Computed values

[r²SCAN with HSE06 band edges] orthorhombic ZrCa₂O₄ [Pbam], Ca interstitial (Caᵢ) (remark: further charges may be stable): N_unpaired (q = +2) = 0.00, N_unpaired (q = +1) = 1, N_unpaired (q = 0) = 0.00
[r²SCAN with spin–orbit coupling] monoclinic ordered CuIn₀.₅Al₀.₅SeS [C2], electron carriers (remark: The undoped crystal's own electrons and holes change the coefficient by 10 μV/K or more up to 10¹⁸ per cm³ at 900 K, and the second set's often at heavier doping and lower temperature too. Those values hang on the gap, and on giving electrons and holes the same relaxation time. r2SCAN usually makes a gap too narrow. HSE06 gives these bands a gap of 1.71 eV): thermopower at 300 K for a doping level of 1e+18 cm⁻³ = -258 μV K⁻¹, thermopower at 300 K for a doping level of 1e+19 cm⁻³ = -98 μV K⁻¹, thermopower at 300 K for a doping level of 1e+20 cm⁻³ = -28 μV K⁻¹
[r²SCAN+rVV10] Na(110)/B-ended MoB₂(0001) interface: interface separation energy = 2.09 J m⁻², Wad (capped at 2γ_metal) = 0.53 J m⁻², contact angle = 0 degrees, interface spacing = 2.16 Å
[r²SCAN+rVV10 shifted to the HSE06 gap] C8H20N4P2S2 [P21/c]: refractive index na at 589 nm = 1.71, refractive index along the b axis at 589 nm = 1.73, refractive index along c* at a wavelength of 589 nm = 2.03
[r²SCAN] Pt3Pd [I4/mmm]: lowest optical-branch frequency at the BZ center (negative for an imaginary mode) = 104.2 1/cm
[r²SCAN] monoclinic Rh₃Hf₂ [C2/m]: avg. Bader charge (Hf) = 1.69 e, avg. Bader charge (Rh) = -1.13 e
[r²SCAN+rVV10] In4Sb3As [P-43m]: rms vibrational amplitude of indium along a single axis at T = 0 K = 0.043 Å, rms vibrational amplitude of antimony along a single axis at T = 0 K = 0.041 Å, rms vibrational amplitude of arsenic along a single axis at T = 0 K = 0.044 Å
[r²SCAN] Cu2InGaS4 [I-4]: explicit (electron-phonon) part of the temperature derivative of the energy gap at 300 K = -0.13 meV/K, fixed-lattice el-ph contribution to ΔEg(ZPR) = -51 meV, electron-phonon renormalization of the band gap at 300 K (fixed lattice) = -72 meV